Calculations on Y8CuAu5Zn2 (I4/mmm) with HSE06 (remark: doubtful: it includes the strain energy of another functional's geometry) yield an energy of mixing from Y4Au3Zn and Y4Cu3Zn in the P4/mmm structure of -5.344 meV/atom.